Simulation summary

trigonal GaSiS3 (space group P-31m)
functional: r2SCAN+rVV10 and r2SCAN
α_h: 1.84
polaronic binding energy of a hole: 63 meV
m_pol (holes): 2.2 m₀
effective longitudinal optical phonon frequency: 33 meV

inverse perovskite K3AuO(110) on a cubic La2Hf2O7(110) substrate
functional: r2SCAN+rVV10
work of separation: 0.92 J/m²
minimum interfacial distance: 2.10 Å
interface dipole: -1.37 eV

trigonal barium bismuth nitride (Ba9Bi3N2) (space group P-3m1)
functional: r2SCAN+rVV10
saturation magnetization: 0.024 T
spin polarization ratio at the Fermi level: 3 %

monoclinic SnCuAsSe3 (space group P2_1/m)
functional: HSE06
calculated band gap E_g: 0.77 eV

Zn2VSe4 (space group I-4)
functional: AM05
net spin moment: 0.14 μ_B/atom

hexagonal Mg-Au-Ga compound MgAu2Ga(10-10) (space group P6_3/mmc), top layer MgAu2, then MgAu2 and, on the other side, top layer 2 Ga, then MgAu2
functional: r2SCAN
average surface energy: 1.04 J/m²
mean surface stress (f_xx + f_yy)/2 (tension positive): 0.8 N/m

CrPt7 (space group Fm-3m)
functional: OFR2
atomic volume: 14.9 Å^3/atom

BaAg2GeS4 (space group I222)
functional: r2SCAN
wavenumber of the most intense infrared band: 382 1/cm
I_IR of the strongest band: 355 km/mol
combined IR intensity of all vibrational modes: 1993 km/mol
highest polar LO phonon frequency: 404 1/cm

triclinic mercury cadmium chromium telluride (Hg3Cd8CrTe12) (space group P1), (011) surface plane
functional: r2SCAN+rVV10
surface energy per unit area: 0.43 J/m²

tetragonal Na-Sr-Cd compound Na2SrCd2 (space group I4/mmm)
functional: r2SCAN
ΔE_f: -0.14 eV per atom

cubic Y-Sc-In-Ga compound YScInGa (space group F-43m)
functional: PBEsol
remark: without LO-TO splitting
highest-frequency Γ mode without LO–TO splitting: 181 1/cm

P-3m1 CaMg2Sb2(0001) on Pn-3m SiC2N4(111)
functional: r2SCAN+rVV10 with HSE06 band edges
valence band step from SiC2N4 to CaMg2Sb2: 3.24 eV
conduction band step from SiC2N4 to CaMg2Sb2: -1.15 eV

ScTaO4 (space group Pnc2), neutral O vacancy, site 4c at 0.19 0.21 0.29, O-rich
functional: r2SCAN
formation energy without structural relaxation: 6.88 eV
net magnetic moment change Δμ: 0.0 μB

tetragonal Sc-Pt-In compound ScPt9In2 (space group P4/mmm)
functional: r2SCAN
shear modulus G: 77.7 GPa
Young modulus: 209 GPa
Poisson's coefficient ν: 0.34
D_calc: 17.5 g/cc
hydrostatic bulk modulus: 219 GPa
Ranganathan–Ostoja-Starzewski anisotropy index: 0.26

a-SiC2.226 (density 2.896 g/cm³)
functional: r2SCAN+rVV10
remark: a learned potential made the glass; this method failed its lab check; its conductivities tend to be low
thermal conductivity (Allen-Feldman, 300 K): 1.26 W/(m K)
thermal diffusivity at 300 K: 0.593 mm²/s

K3LiIrO4 (space group C2/c), at 300 K
functional: r2SCAN
median phonon MFP for thermal transport: 9.7 nm
median heat-carrier speed: 2.3 km/s
median relaxation time of heat-carrying phonons: 3.9 ps

monoclinic arsenic triselenide, (010) plane strained biaxially by +1.5%
functional: HSE12
calculated minimum direct band gap: 2.568 eV
experiment: unstrained As2Se3 (phase not stated): smallest direct gap = 2.0 eV (single crystal, 300 K, optical absorption)

orthorhombic zirconium ruthenium silicide (Zr2RuSi2) (space group Immm)
functional: PET-OMat-S (machine-learned potential)
bulk elastic modulus: 166 GPa

monoclinic Ca-Mg-Pt-Sn compound Ca2Mg3Pt2Sn (space group Cm)
functional: r2SCAN
elastic stiffness C44: 49.6 GPa
elastic stiffness C55: 25.3 GPa
elastic stiffness C66: 31.4 GPa
elastic stiffness C15: -1.8 GPa
elastic stiffness C25: 2.8 GPa
elastic stiffness C35: 2.9 GPa

orthorhombic hafnium oxide (space group Pca2_1), temperature: 300 K
functional: r2SCAN
lattice thermal conductivity: 11 W/(m K)
isotope-pure lattice thermal conductivity (LTC): 11 W/(m K)
lattice thermal conductivity at a grain size of 100 nm: 6.9 W/(m K)
lattice thermal diffusivity α_L: 3.9 mm²/s
heat capacity at constant volume (C_v): 2.82 MJ/(m³ K)
heat-capacity-weighted anharmonic linewidth-to-frequency ratio in percent: 1.7
experiment: HfO2 (phase not stated): thermal conductivity = 1.14 W/(m K) (298 to 698 K)

cubic Zr-Ru-Ir-Ga compound ZrRuIrGa (space group F-43m)
functional: r2SCAN
bulk elastic modulus: 222 GPa

chalcopyrite ZnGeSb2 (space group I-42d), (001) surface, ending in half a plane of Sb over ZnGe
functional: r2SCAN+rVV10
surface energy per unit area: 0.77 J/m²

triclinic Na6P4O10·4H2O (space group P-1)
functional: r2SCAN
elastic stiffness C44: 22.8 GPa
elastic stiffness C55: 16.7 GPa
elastic stiffness C66: 24.5 GPa
elastic stiffness C14: -0.1 GPa
elastic stiffness C15: -1.5 GPa
elastic stiffness C16: -2.9 GPa

orthorhombic Sb4Se3S3 (space group Pmc2_1)
functional: r2SCAN + SOC
VB spin splitting: 11 meV
CB spin splitting: 33 meV
conduction-band spin-splitting coefficient α: 0.45 eV Å